{"formula": "ordered Mg0.5Cd0.5Te", "sg": "P-4m2", "xc": "PBEsol", "remark": "without LO-TO splitting", "top optical phonon [cm-1]": 255}
{"formula": "rock-salt NbC", "sg": "Fm-3m", "case": "+1.6% biaxial strain in the (111) plane", "xc": "MEAM (force field)", "remark": "without LO-TO splitting", "top optical phonon [cm-1]": 540, "measured": "unstrained NbC (Fm-3m): zone-centre TO phonon 17 THz (zone-centre optical mode, TO and LO not distinguished)"}
{"formula": "Hf2TaC3", "sg": "P-3m1", "xc": "r2SCAN", "remark": "without LO-TO splitting", "top optical phonon [cm-1]": 662}
{"formula": "SmBiV2O8", "sg": "I-4m2", "xc": "r2SCAN", "remark": "without LO-TO splitting", "top optical phonon [cm-1]": 893}
{"formula": "Ti2RhCu", "sg": "P4mm", "xc": "PBEsol", "remark": "without LO-TO splitting", "top optical phonon [cm-1]": 295}
{"formula": "CoNi3", "sg": "R-3m", "xc": "MEAM (force field)", "remark": "without LO-TO splitting", "top optical phonon [cm-1]": 308}
{"formula": "RbSb2F7", "sg": "P21/m", "xc": "r2SCAN", "remark": "without LO-TO splitting", "top optical phonon [cm-1]": 548}
{"formula": "LiAuSe", "sg": "Cmme", "xc": "r²SCAN+rVV10", "remark": "without LO-TO splitting", "top optical phonon [cm-1]": 348}